DFT results

crystal	symmetry	case	method	result
ordered KTe₀.₅S₁.₅	P3̄	-	r²SCAN+rVV10	E_form -0.86 eV atom⁻¹
Ti₃Cu₂Ga₄	C2/m	-	r²SCAN	λ_dip (reflectance) 480 nm; reflectivity at the dip 39 %
EuAl₃(BO₃)₄	C2	-	r²SCAN and HSE06	electronic dielectric constant 3.09; ionic contribution to the dielectric constant 8.04; real part of the refractive index 1.76; optical birefringence 0.081; below-gap reflectance 0.076; electronic polarisability 17.9 Å³ per formula unit
Pt₂Cu₂Au₃	P1̄	-	r²SCAN	elastic constant C44 41.5 GPa; elastic constant C55 37.4 GPa; elastic constant C66 34.9 GPa; elastic constant C14 7.8 GPa; elastic constant C15 -16.2 GPa; elastic constant C16 4.6 GPa
CaScAsF₂	P3m1	-	HSE06	theoretical direct gap Eg^dir 2.59 eV; theoretical energy gap including spin-orbit interaction 2.11 eV
Rb₂NaVI₆	C2/m	-	r²SCAN+U+rVV10	me* 4.00 m_0
HfMn₂Pd₉	P4/mmm	-	r²SCAN	shear modulus G 67.1 GPa; E 178 GPa; Poisson's ratio 0.32; mass density 11.4 g/cm^3; hydrostatic bulk modulus 169 GPa; A^U 0.93
Zr₄Ta₂In₃N₃	C2/c	-	r²SCAN	Vzz at the Ta nucleus 6.87 ×10²¹ V/m²; (Vxx − Vyy)/Vzz at the Ta site 0.53; magnitude of e²qQ/h at the Ta site 527 MHz; highest NQR transition frequency for Ta 110 MHz
ordered Mg₀.₅Cd₀.₅BeS₂	P2₁	-	r²SCAN	E_form -1.19 eV atom⁻¹
Hf₄Co₇Ge₃Si₃	R3m	neutral hafnium-site vacancy (12-fold site), 34-atom supercell, elemental reference states	r²SCAN	E_form 3.56 eV
ScIn₂Se₄	R3̄m	-	r²SCAN+rVV10	bare intraband plasma frequency ħω_p 2.36 eV; lowest-energy plasmon 15.48 eV; solar absorptivity of the opaque material 75 %; fraction of daylight transmitted by a 10-nm-thick film 84 %; width of the hyperbolic frequency range 0.00 eV; average imaginary part of the interband relative permittivity (800–2500 nm) 2.4
Mg₂Pd₂Au₇	Immm	-	r²SCAN	N_4d(EF) of Pd in states/(eV·Pd atom) 0.19; N_5d(EF) of Au in states/(eV·Au atom) 0.054
Fe₃Mo₂O₉	P2₁	-	r²SCAN+U	net spin moment 0.14 Bohr magnetons per atom
Ba₂OsH₆	Fm3̄m	-	r²SCAN	nearest-neighbour bond length d(Os–H) 1.73 Å; nearest-neighbour bond length d(Ba–H) 2.86 Å
CdC₂O₄	P2₁/c	-	r²SCAN shifted to the HSE06 gap	energy at which direct absorption first reaches 1 per micrometre 5.22 eV; theoretical energy difference ΔE (absorption onset minus band gap) 0.09 eV; energy at which direct absorption first reaches 10 per micrometre 5.48 eV; absorption coefficient at 589 nm from direct transitions 0.00 per μm; ideal solar cell efficiency for a 0.5 μm thick absorber with direct absorption only 0.0 %
Co₂NbSe₃	P2₁/m	-	r²SCAN+rVV10	E_form -0.54 eV atom⁻¹